Simulation summary

We ran r²SCAN on Cr2 Ge1 K2 S6 in No. 12 and found that its mh* along b is 1.1 m_0 and its a-axis hole effective mass is 2.1 m_0.
We ran r2SCAN+rVV10 on Br4 Ga1 In1 in No. 13 and found that its m* of holes at 20° from the normal to (100) is 1.4 m_0, its mh* along b is 2.3 m_0 and its hole mass 20° off the c-axis is 3.9 m_0.
When Ce2O2Se (cerium oxyselenide) in No. 164 is calculated with r²SCAN, the ab-plane hole mass is 26 m_0.
When Ce1 Cl1 O4 V1 in No. 12 is calculated with r²SCAN, the hole effective mass along the c axis is 0.67 m_0.
We ran r²SCAN on As1 Ba1 H1 Zn1 in No. 156 and found that its ab-plane hole mass is 0.52 m_0 and its hole effective mass along the c axis is 2.1 m_0.
We ran r2SCAN+rVV10 on Ge1 H1 Se1 in No. 71 and found that its a-axis hole effective mass is 0.064 m_0, its mh* along b is 0.12 m_0 and its hole effective mass along the c axis is 13 m_0.
When Ag1 Ce1 N1 Se1 in No. 129 is calculated with r²SCAN, the ab-plane hole mass is 0.49 m_0 and the hole effective mass along the c axis is 0.65 m_0.
When N2 Se1 Th2 in No. 164 is calculated with r²SCAN, the ab-plane hole mass is 0.68 m_0.
We ran r²SCAN on Ir1 Li4 O6 Sn1 in No. 5 and found that its effective hole mass along a direction 7° from the a axis is 1.9 m_0, its hole effective mass at 7° from the normal to the ab plane is 7.0 m_0 and its mh* along b is 7.0 m_0.
When V4O7F5 in P1 is calculated with r2SCAN+U, the effective mass of holes at 10° to the b-axis is 17 m_0.
When K1 Li1 Pb1 Se2 in No. 12 is calculated with r2SCAN+rVV10, the m* of holes at 3° from the normal to (100) is 1.5 m_0, the mh* along b is 1.7 m_0 and the hole mass 3° off the c-axis is 4.1 m_0.
We ran r²SCAN on H2 O4 Tb1 Tm1 in No. 6 and found that its a-axis hole effective mass is 0.92 m_0, its mh* along b is 1.4 m_0 and its hole effective mass perpendicular to the ab plane is 14 m_0.
When Ag1 Al2 Au1 O4 in No. 187 is calculated with r²SCAN, the ab-plane hole mass is 0.50 m_0 and the hole effective mass along the c axis is 11 m_0.
When Br4 H1 V1 in No. 15 is calculated with r2SCAN+U+rVV10, the mh* along [10−1] is 0.99 m_0 and the effective hole mass 5° away from the [101] direction is 3.7 m_0.
We ran r2SCAN+rVV10 on I4 Rb1 U1 in No. 12 and found that its mh* along b is 3.6 m_0.
We ran r2SCAN+U+rVV10 on Be2 Cl8 Cs1 V1 in No. 148 and found that its ab-plane hole mass is 2.9 m_0 and its hole effective mass along the c axis is 18 m_0.
When F6 Na1 Rb1 Sn1 in No. 163 is calculated with r²SCAN, the hole effective mass along the c axis is 48 m_0.
We ran r²SCAN on H3 K1 Sn1 in No. 11 and found that its effective hole mass 7° away from the [10−1] direction is 0.77 m_0, its effective hole mass 15° away from the [101] direction is 1.4 m_0 and its mh* along b is 1.6 m_0.
When pharmacolite (CaHAsO4·2H2O) is calculated with r2SCAN+rVV10, the hole effective mass at 13° from the normal to the ab plane is 5.2 m_0 and the effective hole mass along a direction 13° from the a axis is 14 m_0.
When Ca2 Cl6 Mn1 in No. 58 is calculated with r2SCAN+U+rVV10, the mh* along b is 3.5 m_0 and the a-axis hole effective mass is 6.7 m_0.
When Au1 Nb1 S3 in No. 11 is calculated with r2SCAN+rVV10, the mh* along b is 0.11 m_0, the effective hole mass along a direction 6° from the a axis is 1.9 m_0 and the hole effective mass at 6° from the normal to the ab plane is 6.1 m_0.
We ran r2SCAN+rVV10 on Pm2 Pr1 Rb3 S6 in No. 12 and found that its mh* along b is 0.72 m_0, its a-axis hole effective mass is 0.72 m_0 and its hole effective mass perpendicular to the ab plane is 3.9 m_0.
We ran r²SCAN on B2 O5 Th1 in No. 15 and found that its mh* along [101] is 0.62 m_0, its mh* along b is 2.6 m_0 and its effective hole mass 6° away from the [10−1] direction is 6.7 m_0.
We ran r2SCAN+U+rVV10 on Br6 Cs2 Mn1 Pb1 in No. 164 and found that its ab-plane hole mass is 2.1 m_0 and its hole effective mass along the c axis is 2.9 m_0.